Q: What does r2SCAN+U give for a BaNd2CoO5(013) slab (space group Immm) (top layer O, then O and Nd, from the bulk band edges) (remark: 4f levels left out)?
A: The surface ionization potential (IP) is 3.98 eV.